Simulation summary

We ran DFT-LDA on the Hf-Nb-Cr compound HfNbCr4 in F-43m and found that its volume of the conventional unit cell is 324.7 Å³ and its number of formula units Z is 4. We ran MACE-MPA-0 (machine-learned potential) on YSc4GaN6 (yttrium scandium gallium nitride) in P4mm and found that its volume of the conventional unit cell is 144.3 Å³ and its number of formula units Z is 1. When Ca3NSb in Pm-3m is calculated with DFT (PBEsol), the volume of the conventional unit cell (5 atoms) is 111.3 Å³. When Ag8Pb in I4/mmm is calculated with DFT-LDA, the volume of the conventional unit cell (Z = 2) is 308.1 Å³ and the volume per atom is 17.12 Å³. When BaAl2SnO6 (barium aluminum tin oxide) in I-42m is calculated with DFT (PBEsol), the volume of the conventional unit cell (Z = 2) is 219.3 Å³. We ran r²SCAN+rVV10 on SnBiAs2 (tin bismuth arsenide) in R-3m and found that its volume of the conventional unit cell (hexagonal axes, 12 atoms) is 299.3 Å³ and its volume per atom is 24.94 Å³. We ran r²SCAN+U on Cs2NpI4Cl2 in C2/m and found that its volume of the conventional unit cell (Z = 2) is 783.0 Å³ and its volume per atom is 43.50 Å³. We ran HSE06+D3 on C10H17 in P-1 and found that its volume of the conventional unit cell is 427.7 Å³, its number of atoms in the cell is 54 and its volume per atom is 7.920 Å³. When SbSeBr in P21/m is calculated with r²SCAN+D3(BJ), the volume of the conventional unit cell (6 atoms) is 184.6 Å³. When Mo3Re2Os2C4 in R3m is calculated with r2SCAN meta-GGA, the volume of the conventional unit cell (hexagonal axes, 33 atoms) is 374.6 Å³. When CaSeO4 in C2/c is calculated with r2SCAN meta-GGA, the volume of the conventional unit cell (Z = 4) is 264.0 Å³. We ran DFT-LDA on MgS in P63mc and found that its volume of the conventional unit cell is 269.2 Å³ and its number of formula units Z is 6. When In6S2Se2Te5 in C2/m is calculated with rev-vdW-DF2, the volume of the conventional unit cell (Z = 2) is 846.3 Å³. We ran DFT-LDA on GeAs in I4mm and found that its volume of the conventional unit cell is 78.72 Å³ and its number of formula units Z is 2. When BaCu2PdO4 (barium copper palladium oxide) in Ama2 is calculated with MACE-MPA-0 (machine-learned potential), the volume of the conventional unit cell (32 atoms) is 420.9 Å³. When the Ti-Ir-Al compound Ti2Ir2Al in I4/mmm is calculated with r2SCAN meta-GGA, the volume of the conventional unit cell (10 atoms) is 144.6 Å³. We ran DFT-LDA on Nb2AsP in Cm and found that its volume of the conventional unit cell (24 atoms) is 389.0 Å³ and its volume per atom is 16.21 Å³. When body-centered cubic Ru is calculated with DFT (PBEsol), the volume of the conventional unit cell is 27.65 Å³, the number of atoms in the cell is 2 and the volume per atom is 13.83 Å³. We ran r²SCAN+U on LiCrTiO4 (lithium chromium titanium oxide) in P4122 and found that its volume of the conventional unit cell (28 atoms) is 287.8 Å³. We ran MACE-MPA-0+D3(BJ) (machine-learned potential) on BiGa2N3 (bismuth gallium nitride) in Imm2 and found that its volume of the conventional unit cell (12 atoms) is 166.0 Å³. When InGaAlSbP4 in Pm is calculated with r2SCAN meta-GGA, the volume of the conventional unit cell is 186.3 Å³ and the number of atoms in the cell is 8. When CaGaSn in P63/mmc is calculated with r2SCAN meta-GGA, the volume of the conventional unit cell is 307.0 Å³ and the number of formula units Z is 4. When C10H18CuN2O8 in P21/c is calculated with r²SCAN+rVV10, the volume of the conventional unit cell is 680.9 Å³, the number of atoms in the cell is 78 and the volume per atom is 8.730 Å³. We ran r2SCAN meta-GGA on CaCO3 in P212121 and found that its volume of the conventional unit cell (20 atoms) is 207.6 Å³ and its volume per atom is 10.38 Å³.